Calculated properties

We ran r²SCAN on Fe2Co3Al5 (No. 166) (remark: the magnetic order is undecided) and found that its total spin moment per formula unit is 0.36 μB.

When Nb6GeSb (No. 200) is calculated with r²SCAN, the total magnetic moment is 0.00 μB/formula unit.

We ran r²SCAN on MgHfIr2 (No. 225) and found that its magnetic moment is 0.00 μB/formula unit.

When Cs2Rh3Nb3Te12 (No. 6) is calculated with r²SCAN+rVV10, the magnetic moment per formula unit is 0.00 μB.